First-principles data

We ran LDA on In₅AlP₆ in P4̄m2, no. 115 (at a pressure of 6 GPa) and found that its electron effective mass m* is 0.10 m_e.